Computed values

With r2SCAN+rVV10, we obtain for Pb2Sb2Sr (space group R-3m) a shear modulus of elasticity of 21.1 GPa, a Young's modulus of elasticity of 52.4 GPa, a Poisson's ratio (μ) of 0.25, a crystallographic density D_x of 7.18 g/cm³, a bulk modulus (K) of 32.7 GPa and an A^U of 1.7.
With EAM (force field), we obtain for CuPdTi4 (space group P4/mmm) (remark: doubtful: it relaxed to a cell whose proportions differ from the given one's by over 8%) a G_H of 31.22 GPa, an aggregate Young's modulus Y (VRH) of 86.23 GPa, an elastic stiffness constant C11 of 131.2 GPa, an elastic stiffness constant C12 of 108.3 GPa, an elastic stiffness constant C13 of 121.2 GPa and an elastic stiffness constant C33 of 136.4 GPa.
Calculations on Ra2Cu2ThSe5 (space group C2/m) with r2SCAN+rVV10 yield an electric field gradient V_zz at Th of -16.8 ×10²¹ V/m², a η_Q(Th) of 0.96, a magnitude of C_Q(Th) of 1261 MHz and a highest nuclear quadrupole resonance frequency of thorium of 335 MHz.
Calculations on BaS4Tm2 (space group Pnma) with r2SCAN+rVV10 yield a Ba 5p electron count per atom (filled states) of 6.0, a barium 5p band centre (filled states only, valence band top at zero) of -11.92 eV, a Tm 5d electron count per atom (filled states) of 1.8, a S 3p electron count per atom (filled states) of 4.9 and a sulfur 3p band centre (filled states only, valence band top at zero) of -1.79 eV.
With r2SCAN, we obtain for CaCs2H4 (space group I4/mmm) a calculated lowest direct bandgap of 3.47 eV.
Calculations on PrGa2 (space group P6/mmm) with r2SCAN yield a distance between nearest gallium atoms of 2.46 Å and a shortest Pr–Ga bond length of 3.29 Å.
Calculations on Y4Rh5In (space group P4/mmm) with r2SCAN yield a CIELAB lightness L* of 73, an a* of 3, a b* coordinate in CIELAB colour space of 14 and a C* (CIELAB color) of 14.
Calculations on LaNi2B2C (space group I4/mmm) with r2SCAN yield an unscreened Drude plasma energy of 4.57 eV, a minimum Drude plasma frequency over polarization directions of 3.81 eV, a lowest plasmon excitation energy of 13.89 eV, a fraction of incident sunlight absorbed by an opaque specimen of 47 %, a T_lum (film thickness 10 nm) of 19 % and a hyperbolic spectral bandwidth Δ(ħω) of 0.23 eV.
Calculations on antisite Al on the C sublattice (Al_{C}) in rhombohedral Al4C3 (on the 3a site, fractional coordinates 0, 0, 0) with r2SCAN with HSE06 band edges (remark: further charges may be stable) yield a transition level ε(3+/+) measured from the VBM of 0.58 eV, a transition level ε(3+/+) measured down from the CBM of 1.58 eV, a transition level ε(+/0) measured from the VBM of 0.78 eV, a transition level ε(+/0) measured down from the CBM of 1.38 eV, a transition level ε(0/-) measured from the VBM of 1.13 eV and a transition level ε(0/-) measured down from the CBM of 1.03 eV.
With HSE06, we obtain for MoSe8Ti2Zr (space group C2/m) (-1.5% isotropic strain within the (100) plane) an electronic density of states near the Fermi level (within about 0.4 eV) of 0.188 states/eV per atom, a spin polarisation of the electronic states near the Fermi level of 58.61 % and a largest on-site spin moment of 1.727 Bohr magnetons.
With HSE06 with spin–orbit coupling, we obtain for hole transport in Ge3S2Se (space group P21/m) a maximum S²σ/τ at 600 K for abs(S) ≥ 100 μV/K of 13 ×10¹⁰ W/(m K² s).
Calculations on Ca2InMg3Pt2 (space group Cm) with r2SCAN yield a Ca 3d projected DOS at the Fermi level (states/eV per Ca atom) of 0.48, a Pt 5d projected DOS at the Fermi level (states/eV per Pt atom) of 0.19, an In 5s projected DOS at the Fermi level (states/eV per In atom) of 0.069 and an In 5p projected DOS at the Fermi level (states/eV per In atom) of 0.88.
With DD-RSH-CAM, we obtain for cubic pyrochlore Ca2O7Ta2 (+1% [110] uniaxial strain) a calculated smallest direct gap of 4.540 eV.
Calculations on monolayer MoTe2 on TaN(100) with r2SCAN+rVV10 yield a height of the monolayer above the substrate surface of 2.88 Å, a work function Φ of the contact of 3.08 eV and a change in vacuum level upon adsorption of the 2D material of 1.06 eV.
With PET-MAD-S 1.6 (machine-learned potential), we obtain for MoSi2-type Zr2Pd (space group I4/mmm) (remark: without LO-TO splitting) a top zone-centre optical mode of 209 cm⁻¹.
With HSE06+BSE, we obtain for C4H8N2O4 (space group C2/m) (at 2 gigapascals) an E_B of the lowest-lying direct exciton of 2.605 eV and an optical gap (lowest bright exciton) of 3.715 eV.
Calculations on CePa8 (space group I4/mmm) with r2SCAN yield a formation enthalpy of 0.04 eV/atom.
With PBEsol, we obtain for Ni2CuAs3 (space group P63/mcm) a formation enthalpy of -0.21 eV/atom.
With r2SCAN+rVV10, we obtain for C9H7IN2O (space group P-1) a hole band mass in a direction inclined at 12° to [001] of 3.9 m₀, an effective hole mass along a direction 5° from the a axis of 13 m₀ and an effective mass of holes at 5° to the ac-plane normal of 25 m₀.
Calculations on LiO6RbV2 (space group C2/c) with HSE06 yield a calculated lowest direct bandgap of 4.46 eV and a calculated E_g^SOC of 4.39 eV.
With r2SCAN+rVV10, we obtain for O8Pa3Rb (space group R-3m) a crystallographic density D_x of 8.39 g/cm³ and a cohesion energy of 7.33 eV/atom.
With rev-vdW-DF2, we obtain for Hf3Se4Te2 (space group C2/m) (at 1 GPa) an electronic density of states near the Fermi level (within about 0.2 eV) of 0.166 states/eV per atom.
With r2SCAN+rVV10, we obtain for non-crystalline Sn0.74Si0.26O2 (remark: a learned potential made the glass) a dens. of 5.419 g/cm³, a Young's modulus of elasticity of 101.850 GPa, an average cation CN of 5.296, an average bond length of 1.978 Å and a formation energy relative to the pure elements of -2.001 eV/atom.
With r2SCAN, we obtain for BaMg6Sn2 (space group P4/mmm) a stiffness matrix element C11 of 78.5 GPa, a stiffness matrix element C12 of 12.1 GPa, a stiffness matrix element C13 of 30.3 GPa, a stiffness matrix element C33 of 55.5 GPa, a stiffness matrix element C44 of 31.3 GPa and a stiffness matrix element C66 of 26.2 GPa.